P63/mmc MoTe2(0001) on F-43m InSb(111)A; r²SCAN+rVV10; work of separation: 0.332 J m⁻²; minimum atom–atom distance between film and substrate: 3.54 angstrom
BaSrBiMgO₆ in F4̄3m; hybrid DFT (HSE06); calculated energy gap for one spin direction: 3.34 eV
Mn₂Mo₃O₈ in P6₃mc; optB86b-vdW; calculated band gap E_g: 0.57 eV
Ag₂CrO₂ in P3̄m1; r²SCAN+U; principal component of the electric field gradient at the oxygen site: 2.37 ×10²¹ V/m²; EFG asymmetry parameter η at the O site: 0.00; absolute value of the nuclear quadrupole coupling constant of oxygen: 1.47 MHz; highest pure quadrupole resonance frequency of oxygen: 0.440 MHz
SrAu₂Se₂ in I4₁/amd, at 300 K; r²SCAN+rVV10; κ_L: 1.2 W m⁻¹ K⁻¹; phonon thermal conductivity of the isotopically pure crystal: 1.2 W m⁻¹ K⁻¹; κ_lat (grain size 100 nm): 1.1 W m⁻¹ K⁻¹; phononic thermal diffusivity: 0.75 mm²/s; constant-volume heat capacity: 1.54 MJ/(m³ K); anharmonic linewidth/frequency (heat-capacity-weighted, %): 4.7
Ti₃AlC₄ in Pm3̄m; DFT (r2SCAN); λ_ep: 0.42; relative contribution of the three lowest phonon branches to λ: 16 %; superconducting T_c: 1.1 K; anisotropic superconducting transition temperature: 1.1 K; Tc (McMillan): 1.2 K; critical temperature T_c estimated with the Allen–Dynes equation: 1.2 K
Sc₅MgGa₄ in P4/mmm; DFT (r2SCAN); intensity reflection coefficient at 450 nm: 56 %; intensity reflection coefficient at 550 nm: 59 %; intensity reflection coefficient at 633 nm: 59 %; intensity reflection coefficient at 650 nm: 60 %
cesium hydrosulfide (CsSH) in I4/m, conduction electrons; HSE06 + SOC; (S²σ/τ)_max at T = 300 K subject to abs(S) ≥ 100 μV/K: 4.0 ×10¹⁰ W/(m K² s); (S²σ/τ)_max at T = 600 K subject to abs(S) ≥ 100 μV/K: 18 ×10¹⁰ W/(m K² s); (S²σ/τ)_max at T = 900 K subject to abs(S) ≥ 100 μV/K: 40 ×10¹⁰ W/(m K² s)
Sc₃AlN in Cmmm; DFT (r2SCAN); absolute value of the nuclear quadrupole coupling constant of nitrogen: 0.208 MHz; highest pure quadrupole resonance frequency of nitrogen: 0.169 MHz
non-crystalline As₂₂Sb₂₂Te₃₂Se₂₄ (at.%); r²SCAN+rVV10 (remark: a learned potential made the glass; this method failed its lab check; its conductivities tend to be low); vibrational thermal conductivity at 100 K in the Allen–Feldman model: 0.132 W m⁻¹ K⁻¹; vibrational thermal conductivity at 150 K in the Allen–Feldman model: 0.137 W m⁻¹ K⁻¹; vibrational thermal conductivity at 200 K in the Allen–Feldman model: 0.139 W m⁻¹ K⁻¹; vibrational thermal conductivity at 250 K in the Allen–Feldman model: 0.140 W m⁻¹ K⁻¹; vibrational thermal conductivity at 400 K in the Allen–Feldman model: 0.142 W m⁻¹ K⁻¹; vibrational thermal conductivity at 500 K in the Allen–Feldman model: 0.142 W m⁻¹ K⁻¹
TlNiPuS3 in Cmcm; hybrid DFT (HSE06); calculated energy gap for one spin direction: 3.46 eV
Ti₆PtSb₂ in P6̄2m; DFT (r2SCAN); reflection dip wavelength λ_dip: 450 nm; reflectivity at the dip wavelength: 49 %